Q: What does rev-vdW-DF2 give for Ta4Ti2CN5 (P3m1) (remark: another spin order may be lower)?
A: The total magnetization per formula unit is 1.21 Bohr magnetons.

Q: What does r2SCAN+U+rVV10 give for delafossite copper(I) gallium oxide (R-3m)?
A: The total magnetization per formula unit is 0.00 Bohr magnetons.

Task: estimate the r²SCAN result for NaCl-type scandium monophosphide.
Answer: total magnetization per formula unit 0.00 Bohr magnetons

Q: What does r2SCAN+rVV10 give for BiTlSF2 (P3m1)?
A: The total magnetization per formula unit is 0.00 Bohr magnetons.

Q: What does r2SCAN+rVV10 give for P8Cl (C2/m)?
A: The total magnetization per formula unit is 0.00 Bohr magnetons.

Q: What does GGA-PBEsol give for AuRhMn2Sb2 (P-4m2) (remark: another spin order may be lower)?
A: The total magnetization per formula unit is 8.02 Bohr magnetons.

Task: estimate the PBE+U result for PtCoMgO4 (Imma).
Answer: total magnetization per formula unit 0.00 Bohr magnetons

Q: What does r²SCAN give for Ir2CoMo (Ama2)?
A: The total magnetization per formula unit is 0.00 Bohr magnetons.